formula, space group, case, theory, remark, result
SnTaHfC, "P-3m1, no. 164", -, DFT (r2SCAN), -, N(EF) 0.32 per eV per atom
C15H13Br2ClN2O3, "P-1, no. 2", -, r2SCAN+rVV10, -, me* at 19° from c 1.3 mₑ; effective mass of electrons (20° from the normal to the a–c plane) 7.6 mₑ; electron effective mass m* along a direction tilted 7° from the reciprocal axis a* 45 mₑ
Ba6Rh2PdAu, R3, -, DFT (r2SCAN), -, resistivity–mean free path product along the worst axis 42.7 ×10⁻¹⁶ Ω m²
Ca2BiF, P21/c, holes, r2SCAN with spin–orbit coupling, "The undoped crystal's own electrons and holes change the coefficient by 10 μV/K or more up to 10¹⁸ per cm³ at 900 K, and the second set's often at heavier doping and lower temperature too. Those values hang on the gap, and on giving electrons and holes the same relaxation time. r2SCAN usually makes a gap too narrow", Seebeck coefficient α for a doping density of 1e+18/cm³ at 900 K 574 uV/K; Seebeck coefficient α for a doping density of 1e+19/cm³ at 900 K 393 uV/K; Seebeck coefficient α for a doping density of 1e+20/cm³ at 900 K 207 uV/K; Seebeck coefficient α for a doping density of 1e+21/cm³ at 900 K 85 uV/K